Computed values

We ran r²SCAN on SrYIn (space group #139) and found that its negative of the ratio of the real to the imaginary part of the permittivity at 633 nm is 0.20, its solar-weighted absorptance of an optically thick sample is 48 %, its visible light transmission (VLT) through a 10 nm film is 32 %, its width of the energy range where the principal components of Re ε differ in sign is 0.00 eV and its mean ε2 over 800–2500 nm (interband only, no Drude term) is 23.